r2SCAN shifted to the HSE06 gap predicts that triclinic MgTaF6 (magnesium tantalum fluoride) [#2] has a long-wavelength index of refraction of 1.47, a high-frequency dielectric constant ε_∞ of 2.17, a n(589 nm) of 1.49, a birefringence in the long-wavelength limit of 0.009, a birefringence at 589 nm of 0.013 and an energy at which direct absorption first reaches 1 per micrometre of 2.40 eV.
r2SCAN+rVV10 predicts that a neutral S vacancy in triclinic LiAcMo6Se6S2 [#1] has a change in net spin moment caused by a single vacancy of 0.00 μ_B.